Task: estimate the r2SCAN result for calcium rhodium hydride (CaRhH₂) [P4/mmm].
Answer: cell volume (Z = 1) 45.80 Å³

Task: estimate the r²SCAN+U result for 2H-barium cobaltite.
Answer: unit-cell volume 132.4 Å³ and number of atoms in the cell 10